First-principles data

We ran HSE06 with spin–orbit coupling on mobile holes (h⁺) in α-GaGeTe and found that its thermopower S with 1e+18 carriers/cm³ at 300 K is 328 μV/K, its thermopower S with 1e+19 carriers/cm³ at 300 K is 154 μV/K and its thermopower S with 1e+20 carriers/cm³ at 300 K is 47 μV/K. When mobile holes (h⁺) in Na2Mg(SO3)2·2H2O in P-1, No. 2 is calculated with r²SCAN with spin–orbit coupling (remark: The holes are so heavy that they may hop rather than move in bands, which the calculation assumes), the thermopower S with 1e+18 carriers/cm³ at 300 K is 799 μV/K, the thermopower S with 1e+19 carriers/cm³ at 300 K is 601 μV/K, the thermopower S with 1e+20 carriers/cm³ at 300 K is 402 μV/K and the thermopower S with 1e+21 carriers/cm³ at 300 K is 198 μV/K. We ran r²SCAN with spin–orbit coupling on electrons in Sr2TeF2 in I4/mmm and found that its thermopower S with 1e+18 carriers/cm³ at 300 K is -601 μV/K, its thermopower S with 1e+19 carriers/cm³ at 300 K is -405 μV/K, its thermopower S with 1e+20 carriers/cm³ at 300 K is -217 μV/K and its thermopower S with 1e+21 carriers/cm³ at 300 K is -57 μV/K. We ran HSE06 with spin–orbit coupling on n-type conduction in Sr4Zr3O10 in I4/mmm, No. 139 and found that its thermopower S with 1e+18 carriers/cm³ at 300 K is -467 μV/K, its thermopower S with 1e+19 carriers/cm³ at 300 K is -271 μV/K, its thermopower S with 1e+20 carriers/cm³ at 300 K is -104 μV/K and its thermopower S with 1e+21 carriers/cm³ at 300 K is -33 μV/K. When holes in CuScS2 in P3m1 is calculated with r²SCAN with spin–orbit coupling (remark: The undoped crystal's own electrons and holes change the coefficient by 10 μV/K or more up to 10¹⁸ per cm³ at 900 K, and the second set's often at heavier doping and lower temperature too. Those values hang on the gap, and on giving electrons and holes the same relaxation time. r2SCAN usually makes a gap too narrow. HSE06 gives these bands a gap of 1.89 eV), the thermopower S with 1e+18 carriers/cm³ at 300 K is 546 μV/K, the thermopower S with 1e+19 carriers/cm³ at 300 K is 352 μV/K, the thermopower S with 1e+20 carriers/cm³ at 300 K is 182 μV/K and the thermopower S with 1e+21 carriers/cm³ at 300 K is 65 μV/K. We ran r²SCAN with spin–orbit coupling on mobile holes (h⁺) in wolframite InTaO4 and found that its thermopower S with 1e+18 carriers/cm³ at 300 K is 698 μV/K, its thermopower S with 1e+19 carriers/cm³ at 300 K is 500 μV/K, its thermopower S with 1e+20 carriers/cm³ at 300 K is 309 μV/K and its thermopower S with 1e+21 carriers/cm³ at 300 K is 159 μV/K. We ran r²SCAN with spin–orbit coupling on n-type conduction in SiTe in Cmc21, No. 36 (remark: The undoped crystal's own electrons and holes change the coefficient by 10 μV/K or more up to 10¹⁸ per cm³ at 600 K and up to 10¹⁹ at 900 K, and the second set's often at heavier doping and lower temperature too. Those values hang on the gap, and on giving electrons and holes the same relaxation time. r2SCAN usually makes a gap too narrow. HSE06 gives these bands a gap of 0.91 eV) and found that its thermopower S with 1e+18 carriers/cm³ at 300 K is -420 μV/K, its thermopower S with 1e+19 carriers/cm³ at 300 K is -228 μV/K, its thermopower S with 1e+20 carriers/cm³ at 300 K is -76 μV/K and its thermopower S with 1e+21 carriers/cm³ at 300 K is -30 μV/K. We ran r²SCAN with spin–orbit coupling on electrons in PKU-5 (Al4B6O15) and found that its thermopower S with 1e+18 carriers/cm³ at 300 K is -429 μV/K, its thermopower S with 1e+19 carriers/cm³ at 300 K is -237 μV/K and its thermopower S with 1e+20 carriers/cm³ at 300 K is -82 μV/K. When n-type conduction in ilmenite-type ZnGeO3 in R-3, No. 148 is calculated with HSE06 with spin–orbit coupling, the thermopower S with 1e+18 carriers/cm³ at 300 K is -326 μV/K, the thermopower S with 1e+19 carriers/cm³ at 300 K is -145 μV/K and the thermopower S with 1e+20 carriers/cm³ at 300 K is -38 μV/K. When holes in BaZnSi3O8 in P-1 is calculated with r²SCAN with spin–orbit coupling (remark: The holes are so heavy that they may hop rather than move in bands, which the calculation assumes), the thermopower S with 1e+18 carriers/cm³ at 300 K is 759 μV/K, the thermopower S with 1e+19 carriers/cm³ at 300 K is 560 μV/K, the thermopower S with 1e+20 carriers/cm³ at 300 K is 362 μV/K and the thermopower S with 1e+21 carriers/cm³ at 300 K is 167 μV/K. When n-type conduction in TaN in I41md, No. 109 is calculated with r²SCAN with spin–orbit coupling (remark: The undoped crystal's own electrons and holes change the coefficient by 10 μV/K or more up to 10¹⁸ per cm³ at 600 K and up to 10¹⁹ at 900 K, and the second set's often at heavier doping and lower temperature too. Those values, of which some even have their sign reversed, hang on the gap, and on giving electrons and holes the same relaxation time. r2SCAN usually makes a gap too narrow. HSE06 gives these bands a gap of 0.75 eV), the thermopower S with 1e+18 carriers/cm³ at 300 K is -524 μV/K, the thermopower S with 1e+19 carriers/cm³ at 300 K is -328 μV/K, the thermopower S with 1e+20 carriers/cm³ at 300 K is -154 μV/K and the thermopower S with 1e+21 carriers/cm³ at 300 K is -67 μV/K. When mobile holes (h⁺) in Sc2In4O9 in P-3c1, No. 165 is calculated with r²SCAN with spin–orbit coupling, the thermopower S with 1e+18 carriers/cm³ at 300 K is 638 μV/K, the thermopower S with 1e+19 carriers/cm³ at 300 K is 440 μV/K, the thermopower S with 1e+20 carriers/cm³ at 300 K is 251 μV/K and the thermopower S with 1e+21 carriers/cm³ at 300 K is 115 μV/K. We ran r²SCAN with spin–orbit coupling on holes in PdP2O6 in C2/c (remark: The holes are so heavy that they may hop rather than move in bands, which the calculation assumes) and found that its thermopower S with 1e+18 carriers/cm³ at 300 K is 814 μV/K, its thermopower S with 1e+19 carriers/cm³ at 300 K is 616 μV/K, its thermopower S with 1e+20 carriers/cm³ at 300 K is 417 μV/K and its thermopower S with 1e+21 carriers/cm³ at 300 K is 215 μV/K. When holes in BaYF5 in C2/c is calculated with r²SCAN with spin–orbit coupling (remark: The holes are so heavy that they may hop rather than move in bands, which the calculation assumes), the thermopower S with 1e+18 carriers/cm³ at 300 K is 713 μV/K, the thermopower S with 1e+19 carriers/cm³ at 300 K is 515 μV/K, the thermopower S with 1e+20 carriers/cm³ at 300 K is 322 μV/K and the thermopower S with 1e+21 carriers/cm³ at 300 K is 156 μV/K. When electrons in Mg3Ta6O11 in P-3m1 is calculated with r²SCAN with spin–orbit coupling (remark: The undoped crystal's own electrons and holes change the coefficient by 10 μV/K or more up to 10¹⁹ per cm³ at 600 K and up to 10²⁰ at 900 K, and the second set's often at heavier doping and lower temperature too. Those values hang on the gap, and on giving electrons and holes the same relaxation time. r2SCAN usually makes a gap too narrow. HSE06 gives these bands a gap of 1.17 eV), the thermopower S with 1e+18 carriers/cm³ at 300 K is -644 μV/K, the thermopower S with 1e+19 carriers/cm³ at 300 K is -447 μV/K, the thermopower S with 1e+20 carriers/cm³ at 300 K is -252 μV/K and the thermopower S with 1e+21 carriers/cm³ at 300 K is -76 μV/K. When n-type conduction in andalusite (Al2SiO5) is calculated with HSE06 with spin–orbit coupling, the thermopower S with 1e+18 carriers/cm³ at 300 K is -393 μV/K, the thermopower S with 1e+19 carriers/cm³ at 300 K is -203 μV/K and the thermopower S with 1e+20 carriers/cm³ at 300 K is -63 μV/K. When mobile holes (h⁺) in double perovskite NaLa2TaO6 is calculated with r²SCAN with spin–orbit coupling, the thermopower S with 1e+18 carriers/cm³ at 300 K is 758 μV/K, the thermopower S with 1e+19 carriers/cm³ at 300 K is 559 μV/K, the thermopower S with 1e+20 carriers/cm³ at 300 K is 361 μV/K and the thermopower S with 1e+21 carriers/cm³ at 300 K is 168 μV/K. We ran HSE06 with spin–orbit coupling on n-type conduction in In3AlF6 in Fmmm, No. 69 and found that its thermopower S with 1e+18 carriers/cm³ at 300 K is -569 μV/K, its thermopower S with 1e+19 carriers/cm³ at 300 K is -371 μV/K, its thermopower S with 1e+20 carriers/cm³ at 300 K is -179 μV/K and its thermopower S with 1e+21 carriers/cm³ at 300 K is -44 μV/K. We ran HSE06 with spin–orbit coupling on n-type conduction in LiYMo2O8 in P-1, No. 2 (remark: The electrons are so heavy that they may hop rather than move in bands, which the calculation assumes) and found that its thermopower S with 1e+18 carriers/cm³ at 300 K is -771 μV/K, its thermopower S with 1e+19 carriers/cm³ at 300 K is -573 μV/K, its thermopower S with 1e+20 carriers/cm³ at 300 K is -374 μV/K and its thermopower S with 1e+21 carriers/cm³ at 300 K is -175 μV/K. When mobile holes (h⁺) in PdSnSe4 in C2/m, No. 12 is calculated with HSE06 with spin–orbit coupling, the thermopower S with 1e+18 carriers/cm³ at 300 K is 352 μV/K, the thermopower S with 1e+19 carriers/cm³ at 300 K is 172 μV/K and the thermopower S with 1e+20 carriers/cm³ at 300 K is 51 μV/K. We ran r²SCAN with spin–orbit coupling on electrons in Ag3HfF7 in Cm and found that its thermopower S with 1e+18 carriers/cm³ at 300 K is -441 μV/K, its thermopower S with 1e+19 carriers/cm³ at 300 K is -247 μV/K, its thermopower S with 1e+20 carriers/cm³ at 300 K is -88 μV/K and its thermopower S with 1e+21 carriers/cm³ at 300 K is -21 μV/K. When electrons in Cd2GeAs4 in Pnma is calculated with r²SCAN with spin–orbit coupling (remark: The undoped crystal's own electrons and holes change the coefficient by 10 μV/K or more up to 10¹⁸ per cm³ at 600 K and up to 10¹⁹ at 900 K, and the second set's often at heavier doping and lower temperature too. Those values hang on the gap, and on giving electrons and holes the same relaxation time. r2SCAN usually makes a gap too narrow. HSE06 gives these bands a gap of 0.66 eV), the thermopower S with 1e+18 carriers/cm³ at 300 K is -321 μV/K, the thermopower S with 1e+19 carriers/cm³ at 300 K is -153 μV/K, the thermopower S with 1e+20 carriers/cm³ at 300 K is -87 μV/K and the thermopower S with 1e+21 carriers/cm³ at 300 K is -18 μV/K. When n-type conduction in AgAl3As2Te2 in P-4m2, No. 115 is calculated with r²SCAN with spin–orbit coupling (remark: The undoped crystal's own electrons and holes change the coefficient by 10 μV/K or more up to 10¹⁸ per cm³ at 900 K, and the second set's often at heavier doping and lower temperature too. Those values hang on the gap, and on giving electrons and holes the same relaxation time. r2SCAN usually makes a gap too narrow. HSE06 gives these bands a gap of 1.46 eV), the thermopower S with 1e+18 carriers/cm³ at 300 K is -436 μV/K, the thermopower S with 1e+19 carriers/cm³ at 300 K is -240 μV/K, the thermopower S with 1e+20 carriers/cm³ at 300 K is -68 μV/K and the thermopower S with 1e+21 carriers/cm³ at 300 K is -42 μV/K. We ran r²SCAN with spin–orbit coupling on mobile holes (h⁺) in Sr2TiO3F2 in P4/nmm, No. 129 and found that its thermopower S with 1e+18 carriers/cm³ at 300 K is 595 μV/K, its thermopower S with 1e+19 carriers/cm³ at 300 K is 397 μV/K, its thermopower S with 1e+20 carriers/cm³ at 300 K is 199 μV/K and its thermopower S with 1e+21 carriers/cm³ at 300 K is 38 μV/K. When electrons in BaBi2F8 in C2/m is calculated with HSE06 with spin–orbit coupling, the thermopower S with 1e+18 carriers/cm³ at 300 K is -704 μV/K, the thermopower S with 1e+19 carriers/cm³ at 300 K is -506 μV/K, the thermopower S with 1e+20 carriers/cm³ at 300 K is -310 μV/K and the thermopower S with 1e+21 carriers/cm³ at 300 K is -124 μV/K. We ran r²SCAN with spin–orbit coupling on n-type conduction in C14H26CdN2O12 in P-1, No. 2 (remark: The electrons are so heavy that they may hop rather than move in bands, which the calculation assumes) and found that its thermopower S with 1e+18 carriers/cm³ at 300 K is -699 μV/K, its thermopower S with 1e+19 carriers/cm³ at 300 K is -500 μV/K, its thermopower S with 1e+20 carriers/cm³ at 300 K is -301 μV/K and its thermopower S with 1e+21 carriers/cm³ at 300 K is -95 μV/K. We ran r²SCAN with spin–orbit coupling on mobile holes (h⁺) in Li4(OH)3Cl in P21/m, No. 11 (remark: The holes are so heavy that they may hop rather than move in bands, which the calculation assumes) and found that its thermopower S with 1e+18 carriers/cm³ at 300 K is 756 μV/K, its thermopower S with 1e+19 carriers/cm³ at 300 K is 558 μV/K, its thermopower S with 1e+20 carriers/cm³ at 300 K is 361 μV/K and its thermopower S with 1e+21 carriers/cm³ at 300 K is 179 μV/K. When holes in LuMoO4Cl in P-1 is calculated with HSE06 with spin–orbit coupling, the thermopower S with 1e+18 carriers/cm³ at 300 K is 716 μV/K, the thermopower S with 1e+19 carriers/cm³ at 300 K is 517 μV/K, the thermopower S with 1e+20 carriers/cm³ at 300 K is 319 μV/K and the thermopower S with 1e+21 carriers/cm³ at 300 K is 114 μV/K. We ran HSE06 with spin–orbit coupling on mobile holes (h⁺) in FeAs2 in Pnnm, No. 58 and found that its thermopower S with 1e+18 carriers/cm³ at 300 K is 468 μV/K, its thermopower S with 1e+19 carriers/cm³ at 300 K is 274 μV/K and its thermopower S with 1e+20 carriers/cm³ at 300 K is 126 μV/K. We ran HSE06 with spin–orbit coupling on n-type conduction in SrSnSe2 in Cm, No. 8 and found that its thermopower S with 1e+18 carriers/cm³ at 300 K is -356 μV/K, its thermopower S with 1e+19 carriers/cm³ at 300 K is -172 μV/K and its thermopower S with 1e+20 carriers/cm³ at 300 K is -56 μV/K. When holes in L12 YAl3 in Pm-3m is calculated with r²SCAN with spin–orbit coupling (remark: The undoped crystal's own electrons and holes change the coefficient by 10 μV/K or more up to 10²¹ per cm³ at 300 K, up to 10²¹ at 600 K and up to 10²¹ at 900 K, and the second set's often at heavier doping and lower temperature too. Those values, of which some even have their sign reversed, hang on the overlap, and on giving electrons and holes the same relaxation time. r2SCAN can close a real gap. HSE06 gives these bands no gap), the thermopower S with 1e+18 carriers/cm³ at 300 K is 0 μV/K, the thermopower S with 1e+19 carriers/cm³ at 300 K is 0 μV/K, the thermopower S with 1e+20 carriers/cm³ at 300 K is 0 μV/K and the thermopower S with 1e+21 carriers/cm³ at 300 K is 0 μV/K. When n-type conduction in La2MgO4 in Cmce, No. 64 is calculated with r²SCAN with spin–orbit coupling, the thermopower S with 1e+18 carriers/cm³ at 300 K is -507 μV/K, the thermopower S with 1e+19 carriers/cm³ at 300 K is -310 μV/K, the thermopower S with 1e+20 carriers/cm³ at 300 K is -131 μV/K and the thermopower S with 1e+21 carriers/cm³ at 300 K is -30 μV/K.